DFT results

According to r2SCAN+rVV10, copper(001) on Hf-terminated strontium hafnate (010) (remark: this method failed a lab check: a work of adhesion's change between two substrates) has a work of interfacial separation per unit area of 1.29 J m-2, a min(W_sep, 2γ_metal) of 1.29 J m-2 and an equilibrium wetting angle θeq of 111 deg.
According to r2SCAN+rVV10, C17H17BrO5 (space group P21, no. 4) has a Vzz(Br) of 73.1 ×10²¹ V/m², a η of the EFG at Br of 0.07, a Br NQCC (absolute value) of 546 MHz and a highest Br NQR frequency of 273 MHz.
According to AM05, LuOH (space group R-3m, no. 166) has a Debye characteristic temperature from elastic data of 381.9 K.
At the r2SCAN meta-GGA level, Sr2IrSn2 (space group C2/m, no. 12) shows a bulk modulus of 51 GPa.